Computed values

Q: What does r2SCAN give for the yttrium platinum aluminum silicide Y$_{2}$PtAl$_{6}$Si$_{4}$ [R$\bar{3}$m]?
A: The number of electrons in occupied 3p states per Si atom is 3.2 and the occupied Si 3p band center relative to the Fermi level is -3.31 eV.

Task: estimate the r2SCAN result for the barium indium rhodium oxide Ba$_{3}$InRhO$_{6}$ [R$\bar{3}$c] (calculated at 300 K).
Answer: median mean free path (MFP) of heat-conducting phonons 31 nm, median phonon group velocity (heat-carrying modes) 2.6 km s⁻¹ and median relaxation time τ of the heat carriers 11 ps